Formula & Symmetry & Theory & Remark & Result \\
\hline
tetragonal Ra$_2$MnTaO$_6$ & No. 139 & r²SCAN+U & - & principal EFG component V$_{zz}$ at the Ra site 2.24 ×10²¹ V/m²; EFG asymmetry parameter η at the Ra site 0.00; principal EFG component V$_{zz}$ at the Mn site 0.98 ×10²¹ V/m²; EFG asymmetry parameter η at the Mn site 0.01; absolute value of eQV_zz/h at the manganese nucleus 7.79 MHz; Mn NQR frequency ν$_{NQR}$ (highest line) 2.34 MHz \\
triclinic C$_6$H$_{10}$NNaO$_9$S & No. 2 & r²SCAN+rVV10 & - & electron DOS mass m$_{de}$ 15 m_e; N$_C$ (300 K) 1.5e+21 per cm³; energy offset of the second conduction band from the first 0.01 eV; m$_h$* 15 m_e; m$_h$* (DOS) 10 m_e; effective density of states in the valence band at room temperature 7.9e+20 per cm³ \\
hexagonal CaAu$_3$ & No. 194 & DFT (r2SCAN) & - & L* value 87; CIELAB a* (+ red, − green) -2; color parameter b* 17; colour coordinate C* (CIELAB) 17 \\
In3SnTe4 & I4/mmm & r²SCAN+rVV10 & - & average volume per atom 30.2 Å³/atom \\
monoclinic Li$_2$CrOCl$_5$ & No. 8 & rev-vdW-DF2+U & - & maximum site-projected spin moment 1.298 Bohr magnetons \\
Ag1 Br6 Na2 Tl1 & R3, rhombohedral & r²SCAN+rVV10 shifted to the HSE06 gap & - & computed onset–gap separation (E$_{onset}$ − E$_{gap}$) 0.22 eV; direct absorption onset at α = 10 μm⁻¹ 2.03 eV; α$_{direct}$ at λ = 589 nm 16 per μm; ideal PCE at 0.5 μm absorber thickness (direct transitions only) 26.9 % \\
monoclinic Pd$_5$Sn & No. 12 & WC & doubtful: it includes the strain energy of another functional's geometry & formation energy from the elements -0.37 eV/atom \\
CuMnAm2O6 & P21/c & r²SCAN+U & - & principal EFG component V$_{zz}$ at the Cu site 13.0 ×10²¹ V/m²; EFG asymmetry parameter η at the Cu site 0.83; absolute value of eQV_zz/h at the copper nucleus 69.2 MHz; Cu NQR frequency ν$_{NQR}$ (highest line) 38.4 MHz; principal EFG component V$_{zz}$ at the Mn site -1.57 ×10²¹ V/m²; EFG asymmetry parameter η at the Mn site 0.46 \\
orthorhombic Mg$_2$MnRh$_3$ & No. 65 & DFT (r2SCAN) & - & C44 92.9 GPa; C55 92.6 GPa; C66 53.2 GPa \\
rhombohedral Zr$_3$TaSe$_8$ & No. 166 & r²SCAN+rVV10 & - & formation energy from the elements -1.38 eV/atom \\
hexagonal Fr$_3$V$_2$Br$_9$ & No. 194 & r²SCAN+U+rVV10 & - & average volume per atom 33.7 Å³/atom \\
orthorhombic BaRh$_5$P$_2$ & No. 71 & DFT (r2SCAN) & - & reflectivity for light of wavelength 450 nm 53 %; reflectivity for light of wavelength 550 nm 56 %; reflectivity for light of wavelength 633 nm 56 %; reflectivity for light of wavelength 650 nm 57 % \\